Simulation summary

Fm-3m TbAs(100) on Fm-3m TaN(100) | r2SCAN+rVV10 | work of separation: 1.34 J/m² | shortest distance across: 2.41 Å | contact potential: 0.875 eV
Fm-3m Pt(100) grown on P4/mmm Sr₂Nb₅O₉(001) | r2SCAN+rVV10 | work of separation: 2.63 J/m² | shortest distance across: 2.42 Å | contact potential: 2.90 eV
R-3c Ti2O3(01-12) on Pmc21 AlGaN2(100) [wurtzite (11-20)] | r2SCAN+rVV10 (remark: this method failed a lab check: work of separation) | work of separation: 2.97 J/m²
Pm-3m RuAl(110) on I-42d CuPN2(110) | r2SCAN+rVV10 (remark: this method failed a lab check: work of separation) | work of separation: 2.81 J/m²
P21/c GeS2(001) on Fm-3m NaH(100) | r2SCAN+rVV10 | work of separation: 0.200 J/m² | shortest distance across: 2.86 Å | interface dipole: 0.195 eV
P4/nmm NdOBr(001) grown on F-43m AlSb(100) | r2SCAN+rVV10 | work of separation: 0.18 J/m² | shortest distance across: 3.86 Å | interface dipole: -0.17 eV
P4₂/nmc ZrO₂(001) grown on R-3m NaHF₂(01-12) | r2SCAN+rVV10 | work of separation: 0.669 J/m² | shortest distance across: 2.22 Å | interface dipole: 2.48 eV
Fm-3m Mg2Si(111) on Fm-3m PbSe(111) | r2SCAN+rVV10 | work of separation: 0.86 J/m² | shortest distance across: 2.64 Å
P6₃/mmc Ti₃Al(0001) grown on Fm-3m Li₂O(111) | r2SCAN+rVV10 (remark: this method failed a lab check: work of separation) | work of separation: 0.97 J/m²
I4/mmm TiAl₃(112) grown on I-42d CuAlS₂(110) | r2SCAN+rVV10 (remark: this method failed a lab check: work of separation) | work of separation: 1.40 J/m²
F-43m CuBr(110) grown on F-43m YPtSb(110) | r2SCAN+rVV10 | work of separation: 1.15 J/m² | shortest distance across: 2.47 Å | interface dipole: 1.23 eV
C2/m MgV₂O₆(001) grown on I-42d CuInSe₂(110) | r2SCAN+rVV10 | work of separation: 0.55 J/m² | shortest distance across: 2.10 Å | interface dipole: -0.15 eV
Cmcm InVO₄(010) grown on I4/mmm Ba₂ZrO₄(110) | r2SCAN+rVV10 | work of separation: 1.88 J/m² | shortest distance across: 1.68 Å | interface dipole: 1.41 eV
Fm-3m NaCl(110) grown on Pnma YScO₃(001), coincidence cell 3 | r2SCAN+rVV10 | work of separation: 1.06 J/m² | shortest distance across: 2.30 Å | interface dipole: -0.305 eV
Fm-3m Cs₂GeF₆(111) grown on P4₂/nmc ZrO₂(101) | r2SCAN+rVV10 | work of separation: 0.25 J/m² | shortest distance across: 3.02 Å | interface dipole: -0.46 eV
P3₁21 GeO₂(10-10) grown on P6₃/mmc CuAlO₂(11-20) | r2SCAN+rVV10 | work of separation: 2.27 J/m² | shortest distance across: 1.78 Å | interface dipole: 0.90 eV
CuZn(110)–LiCl(001) (rock salt type) interface | r2SCAN+rVV10 (remark: this method failed a lab check: a work of adhesion's change between two substrates) | work of separation: 0.30 J/m² | work of adhesion (at most twice the metal's surface energy): 0.30 J/m² | contact angle: 145 degrees
Cmcm Ca3VN3(001) on I4/m Ga2Te5(101) | r2SCAN+rVV10 | work of separation: 1.12 J/m² | shortest distance across: 2.01 Å | interface dipole: -1.83 eV
P-6m2 MoC(10-10) grown on F-43m ZnSe(100) | r2SCAN+rVV10 (remark: this method failed a lab check: work of separation) | work of separation: 1.14 J/m²
Fm-3m VN(100) grown on I4/mcm Hf₂Si(001) | r2SCAN+rVV10 | work of separation: 4.02 J/m² | shortest distance across: 2.14 Å | contact potential: -0.644 eV
Pm-3m MgAg(110) on Pnma YScO3(001) | r2SCAN+rVV10 (remark: this method failed a lab check: work of separation) | work of separation: 1.56 J/m²
Im-3m W(110) grown on P-62m Pd₂Si(10-10) | r2SCAN+rVV10 | work of separation: 4.36 J/m² | shortest distance across: 2.45 Å
Os(0001)–La₂O₃(0001) (A-type sesquioxide type) interface | r2SCAN+rVV10 (remark: this method failed a lab check: a work of adhesion's change between two substrates) | work of separation: 1.25 J/m² | work of adhesion (at most twice the metal's surface energy): 1.25 J/m² | contact angle: 131 degrees
Fm-3m Ag(111) grown on P-3m1 Ge₂Sb₂Te₅(0001), coincidence cell 2 | r2SCAN+rVV10 (remark: this method failed a lab check: work of separation) | work of separation: 0.803 J/m²
TiN(001) on MoO2(−101) (tugarinovite structure) | r2SCAN+rVV10 (remark: this method failed its lab check) | work of separation: 1.87 J/m² | work of adhesion (at most twice the metal's surface energy): 1.87 J/m²
Cm B₄C(010) grown on R-3m Ca₂AsI(10-14) | r2SCAN+rVV10 | work of separation: 1.67 J/m² | shortest distance across: 1.97 Å | interface dipole: 1.09 eV
Mo(110)–YTaO₄(−111) (M′-fergusonite type) interface | r2SCAN+rVV10 (remark: this method failed a lab check: a work of adhesion's change between two substrates) | work of separation: 1.83 J/m² | work of adhesion (at most twice the metal's surface energy): 1.83 J/m² | contact angle: 117 degrees
Fm-3m Rb₂TeCl₆(111) grown on P6₃mc InN(0001)A | r2SCAN+rVV10 | work of separation: 0.86 J/m² | shortest distance across: 2.82 Å
P2₁ HfZrO₄(001) [ferroelectric hafnia (100)] grown on R-3c AlF₃(01-12) | r2SCAN+rVV10 | work of separation: 1.84 J/m² | shortest distance across: 1.83 Å | interface dipole: -1.57 eV
F-43m InP(111)B grown on P6₃mc CdSe(10-10) | r2SCAN+rVV10 | work of separation: 0.95 J/m² | shortest distance across: 2.52 Å | interface dipole: -0.54 eV
Im-3m Cr(100) grown on I4/mcm KN₃(001) | r2SCAN+rVV10 (remark: this method failed a lab check: work of separation) | work of separation: 2.24 J/m²
P4₂/n Zr₃Si(110) grown on Pnnm NiSb₂(010) | r2SCAN+rVV10 | work of separation: 2.86 J/m² | shortest distance across: 2.74 Å | contact potential: -0.96 eV